At the r2SCAN+U level, monoclinic Ba₄Y₂Cu₆NiO₁₅ (Cm) shows a volume of 13.3 Å³ per atom.
At the r2SCAN+rVV10 level, tetragonal Sr₂CaPd₃Sb₄ (P4̄m2) shows a shear modulus of 17.6 GPa, a Young's modulus of 48.7 GPa, a Poisson ratio of 0.38, a density of 6.72 g/cm³, a hydrostatic bulk modulus of 69.7 GPa and a universal anisotropy index of 0.33.
At the r2SCAN level, La4CoPt3 (Pmm2) shows a states at the Fermi level per eV per atom of its element (La 5d) of 0.76, a states at the Fermi level per eV per atom of its element (La 4f) of 0.079, a states at the Fermi level per eV per atom of its element (Pt 5d) of 0.11 and a states at the Fermi level per eV per atom of its element (Co 3d) of 0.47.
At the r2SCAN level, PmSmY2N4 (P2/m) shows an electron effective mass of 0.18 electron masses.
According to r2SCAN+rVV10 with HSE06 band edges, a carbon interstitial in trigonal Sc₂CF₂ (P3̄m1) has a unpaired electrons (charge -2) of 0.00.
According to r2SCAN+rVV10, CdSnSCl2 (Cmcm) has an energy above hull of 0.0 meV/atom, a cohesive energy of 3.17 eV/atom, a density of 4.50 g/cm³ and a formation energy with spin-orbit coupling of -1.068 eV/atom. Experiment gives CdSnSCl2 (orthorhombic) a density of 4.491 g/cm³ (calculated from X-ray cell).
According to HSE06, Tm₂V₂O₇ pyrochlore (remark: 4f levels left out) has a calculated least direct gap of 2.46 eV.
According to r2SCAN+rVV10 with dielectric-dependent hybrid r2SCAN band edges, chalcopyrite MgGeP₂(110) on tetragonal Si₃Ge(112) [diamond structure (110)] (remark: not checked against measurements) has a valence offset (film less substrate) of -1.09 eV and a conduction offset (film less substrate) of 0.37 eV.
According to r2SCAN, tetragonal CoNiBe₂ (P4/mmm) has a resistivity at 300 K of a square wire 8 nm wide in r2SCAN, with any correction for spin-orbit coupling of 15.1 μΩ cm, a Drude lifetime of the electrons at 300 K in r2SCAN, with any correction for spin-orbit coupling of 31.3 fs, a phonon-limited resistivity at 77 K by Ziman's formula in r2SCAN, with any correction for spin-orbit coupling of 0.40 μΩ cm, a plasma energy in r2SCAN, with any correction for spin-orbit coupling of 5.62 eV, a rise of the phonon-limited resistivity with temperature at 300 K in r2SCAN, with any correction for spin-orbit coupling of 0.435 % per K and a ratio of the highest to the lowest resistivity by direction in r2SCAN, with any correction for spin-orbit coupling of 1.36.
According to r2SCAN+U, cubic BiCu₆O₈ (Fm3̄m) has a volume of 13.5 Å³ per atom.
At the PBEsol level, monoclinic Pd₈Au₂Te (100) (C2/m) (6.9 Å thick) shows a density of states within about 0.2 eV of the Fermi level of 0.916 states/eV per atom.
According to r2SCAN+rVV10, orthorhombic Cd₂GeAs₄(001) with a cubic Laves phase HfMo₂(100) overlayer has a shortest distance across of 2.53 Å and an interface dipole of -0.79 eV.
At the r2SCAN+rVV10 level, a neutral arsenic monovacancy in orpiment (As₂S₃) (4e (0.38, 0.18, 0.01), As-rich environment) shows a unrelaxed formation energy of 3.93 eV.
According to r2SCAN, In3AlP2Sb2 (Pmm2) has a volume of 28.7 Å³ per atom.
At the r2SCAN level, orthorhombic AlOF (Pnma) shows an energy above hull of 35 meV/atom, a cohesive energy of 5.96 eV/atom and a density of 3.33 g/cm³.
At the r2SCAN+rVV10 and r2SCAN level, hexagonal Zn₂In₂S₅ (P6₃mc) shows an electron Frohlich coupling of 0.477, an electron polaron binding of 16 meV and an electron polaron mass of 0.18 m_e.